Computed values

r²SCAN+rVV10 gives the (010) triclinic C3H9AsN6O4 surface [No. 2] (outermost layer H, subsurface N, from the bulk band edges) a VBM depth below vacuum of 6.1 eV.

r²SCAN+rVV10 gives monoclinic nickel cobalt selenide (NiCo2Se6) [No. 12] a reflectivity (450 nm) of 50 %, a reflectivity (550 nm) of 50 %, a reflectivity (633 nm) of 48 % and a reflectivity (650 nm) of 48 %.

r²SCAN predicts that monoclinic Y2CoSn3 intermetallic [No. 8] has a 5p-projected electron count per Sn site in the occupied bands of 2.8 and a centroid of the occupied Sn 5p PDOS (EF = 0) of -2.88 eV.

HSE06 predicts that a (010)-oriented surface of orthorhombic lithium magnesium indium oxide (LiMgInO3) [No. 44] (8.6 Å thick) has a surface electron affinity of 2.5 eV.